Computed values

DFT (PBEsol) predicts that Ta2Mn3Be in R-3m has a cell volume (hexagonal axes, 18 atoms) of 220.9 Å³.